Calculations on Tb2S3 (Pnma) with DFT (r2SCAN) yield an electron DOS effective mass of 0.46 m0, a CB effective density of states at 300 K of 7.8e+18 cm⁻³, a ΔE to next CB of 0.87 eV, a hole effective mass m_p* of 0.78 m0, a valence band DOS mass of 0.85 m0 and an effective density of states for holes at T = 300 K of 2e+19 cm⁻³.
With DFT (r2SCAN), we obtain for RbAg3Ca4F12 (No. 204) an electron DOS effective mass of 0.64 m0, a CB effective density of states at 300 K of 1.3e+19 cm⁻³, a ΔE to next CB of 2.29 eV, a valence band DOS mass of 45 m0, an effective density of states for holes at T = 300 K of 7.6e+21 cm⁻³ and an energy separation between the two highest valence bands of 0.00 eV.
With r2SCAN+U+rVV10, we obtain for RbTlV2Cl8 (R-3) an electron DOS effective mass of 11 m0, a CB effective density of states at 300 K of 9.1e+20 cm⁻³, an energy of the next same-spin conduction band above the lowest conduction band of 0.00 eV, an energy offset to the CBM of the other spin channel of 0.86 eV, a hole effective mass m_p* of 5.4 m0 and a valence band DOS mass of 6.7 m0.
With DFT (r2SCAN), we obtain for ordered ZnSn0.5Ge0.5As2 (No. 82) an electron DOS effective mass of 0.037 m0, a CB effective density of states at 300 K of 1.8e+17 cm⁻³, a ΔE to next CB of 0.97 eV, a hole effective mass m_p* of 0.38 m0, a valence band DOS mass of 1.2 m0 and an effective density of states for holes at T = 300 K of 3.3e+19 cm⁻³.
With r2SCAN+rVV10, we obtain for GaGeS (No. 166) an electron DOS effective mass of 0.16 m0, a CB effective density of states at 300 K of 1.6e+18 cm⁻³, a ΔE to next CB of 0.98 eV, a hole effective mass m_p* of 0.39 m0, a valence band DOS mass of 1.6 m0 and an effective density of states for holes at T = 300 K of 5.1e+19 cm⁻³.
With DFT (r2SCAN), we obtain for ordered K0.5NaLi0.5RhO3 (No. 12) an electron DOS effective mass of 4.7 m0, a CB effective density of states at 300 K of 2.5e+20 cm⁻³, an energy of the next same-spin conduction band above the lowest conduction band of 0.00 eV, a hole effective mass m_p* of 2.9 m0, a valence band DOS mass of 2.7 m0 and an effective density of states for holes at T = 300 K of 1.1e+20 cm⁻³.
With r2SCAN+rVV10, we obtain for SrGdAuTe3 (No. 63) an electron DOS effective mass of 1.2 m0, a CB effective density of states at 300 K of 3.1e+19 cm⁻³, an energy of the next same-spin conduction band above the lowest conduction band of 0.30 eV, a hole effective mass m_p* of 0.42 m0, a valence band DOS mass of 0.55 m0 and an effective density of states for holes at T = 300 K of 1e+19 cm⁻³.
With r2SCAN+rVV10, we obtain for RePCl9 (No. 2) an electron DOS effective mass of 8.1 m0, a CB effective density of states at 300 K of 5.7e+20 cm⁻³, an energy of the next same-spin conduction band above the lowest conduction band of 0.03 eV, a hole effective mass m_p* of 39 m0, a valence band DOS mass of 10 m0 and an effective density of states for holes at T = 300 K of 8.3e+20 cm⁻³.
With r2SCAN+rVV10, we obtain for (BBrCl2)(BCl3) (Pm) an electron DOS effective mass of 3.3 m0, a CB effective density of states at 300 K of 1.5e+20 cm⁻³, a ΔE to next CB of 0.19 eV, a hole effective mass m_p* of 3.3 m0, a valence band DOS mass of 9.0 m0 and an effective density of states for holes at T = 300 K of 6.7e+20 cm⁻³.
Calculations on Cs4V2O7 (No. 12) with DFT (r2SCAN) yield an electron DOS effective mass of 7.8 m0, a CB effective density of states at 300 K of 5.5e+20 cm⁻³, a ΔE to next CB of 0.01 eV, a hole effective mass m_p* of 12 m0, a valence band DOS mass of 8.8 m0 and an effective density of states for holes at T = 300 K of 6.5e+20 cm⁻³.
Calculations on SrYON (Pbcm) with DFT (r2SCAN) yield an electron DOS effective mass of 0.44 m0, a CB effective density of states at 300 K of 7.3e+18 cm⁻³, a ΔE to next CB of 0.14 eV, a hole effective mass m_p* of 0.55 m0, a valence band DOS mass of 1.3 m0 and an effective density of states for holes at T = 300 K of 3.7e+19 cm⁻³.
With DFT (r2SCAN), we obtain for SnGe4O9 (No. 5) an electron DOS effective mass of 2.8 m0, a CB effective density of states at 300 K of 1.2e+20 cm⁻³, a ΔE to next CB of 1.12 eV, a hole effective mass m_p* of 3.8 m0, a valence band DOS mass of 7.0 m0 and an effective density of states for holes at T = 300 K of 4.6e+20 cm⁻³.
Calculations on Pr2Cu2O2TeSe (P4mm) with DFT (r2SCAN) yield an electron DOS effective mass of 0.40 m0, a CB effective density of states at 300 K of 6.4e+18 cm⁻³, a ΔE to next CB of 0.37 eV, a hole effective mass m_p* of 0.70 m0, a valence band DOS mass of 2.2 m0 and an effective density of states for holes at T = 300 K of 8.4e+19 cm⁻³.
With DFT (r2SCAN), we obtain for RbHg2InF8 (No. 2) an electron DOS effective mass of 0.62 m0, a CB effective density of states at 300 K of 1.2e+19 cm⁻³, a ΔE to next CB of 1.94 eV, a hole effective mass m_p* of 2.4 m0, a valence band DOS mass of 3.1 m0 and an effective density of states for holes at T = 300 K of 1.4e+20 cm⁻³.
Calculations on K2PuF6 (No. 71) with DFT (r2SCAN) yield an electron DOS effective mass of 13 m0, a CB effective density of states at 300 K of 1.2e+21 cm⁻³, an energy of the next same-spin conduction band above the lowest conduction band of 0.33 eV, an energy offset to the CBM of the other spin channel of 0.92 eV, a hole effective mass m_p* of 24 m0 and a valence band DOS mass of 11 m0.
Calculations on MnPtO4 (No. 109) with r2SCAN+U yield an electron DOS effective mass of 0.59 m0, a CB effective density of states at 300 K of 1.1e+19 cm⁻³, an energy of the next same-spin conduction band above the lowest conduction band of 0.50 eV, a hole effective mass m_p* of 2.6 m0, a valence band DOS mass of 3.5 m0 and an effective density of states for holes at T = 300 K of 1.6e+20 cm⁻³.